Calculated properties

At the r2SCAN level, Ba3ZnAl2Si3 in P-62m shows a net moment of 0.50 μB per formula unit.

According to r2SCAN, FrCrTe₂ in R3̄m (remark: another spin order may be lower) has a net moment of 3.0 μB per formula unit.